First-principles data

Formula	System	Theory	Share of a single magnetic ion species in the poorer gap edge's states by dynamical mean field theory (DMFT) [%]
orthorhombic LiMnO2	double counting: following, bands: pbesol, kelvin: 600	PBEsol+DMFT at 600 K	62